CuInMg2 in P6_3/mmc, No. 194 by r²SCAN → Bader partial charge averaged over Mg sites 1.44 e, Bader partial charge averaged over Cu sites -2.02 e, Bader partial charge averaged over In sites -0.86 e
La6Ni2Rh in P2_1/c, No. 14 by r²SCAN → Bader partial charge averaged over La sites 0.84 e, Bader partial charge averaged over Ni sites -1.64 e, Bader partial charge averaged over Rh sites -1.74 e
Cu2Fe3Ti(PO4)6 in P1 by r2SCAN+U → density of states at the Fermi level 0.12 per eV per atom
FeY in P6_3/mmc, No. 194 by r2SCAN+rVV10 → plasma energy 2.04 eV, r.m.s. Fermi speed 2.12 ×10⁵ m/s, ρ0 × λ 28.6 ×10⁻¹⁶ Ω m², lowest plasma frequency ωp 1.12 eV, max. plasma freq. 2.37 eV, resistivity × MFP along the best axis 21.3 ×10⁻¹⁶ Ω m²
TaW4Ir5 in P4/mmm, neutral W vacancy (site 2 of 2), 40-atom cell, from the pure elements by r²SCAN → energy of formation 2.99 eV
Cu3Sb in P6_3/mmc, No. 194 by r²SCAN → modulus of the antimony nuclear quadrupole coupling e²Qq/h 73.4 MHz, position of the highest-frequency peak in the antimony NQR spectrum 22.0 MHz
tetragonal BaS3(100) covered by hexagonal Ti2InN(0001) by r2SCAN+rVV10 → shortest nearest-neighbour distance across the interface 2.33 Å, dipole-induced potential shift at the interface -0.655 eV
AlAu8 in I4/mmm, No. 139 by GGA-PBEsol → mean atomic volume 16.8 A^3/atom
HfMo2 in P6_3/mmc, No. 194 by r²SCAN → density ρ 11.43 g/cm^3, decomposition energy (negative if stable) 8 meV per atom, atomization energy per atom 6.03 eV per atom, electronic DOS g(EF) 0.55 per eV per atom; vs measured: HfMo2 (phase not stated): density 11.5 g/cm³ (approximate)
As2BaGaLi in C2/m, No. 12 by r²SCAN → energy offset between the first and second valence bands 0.01 eV
CoGeTa in F-43m, No. 216 by r²SCAN → mean polar LO phonon energy 43 meV
Ca3Ga3Ge2Mn in P-62m, No. 189 by HISS → electronic DOS in a window of about ±0.2 eV centered on the Fermi energy 0.235 states/eV per atom, electron spin polarization in an energy window around EF -33.91 %, max. atomic spin moment ms 4.435 Bohr magnetons